Crystal; Space group; Theory; Result
CsYHgSe3; Cmcm; DFT-PBE; unit cell volume (Z = 4) 786.7 Å³
Ru2CuAl9; P-3m1; PET-OMat-S (machine-learned potential); unit cell volume (Z = 1) 174.6 Å³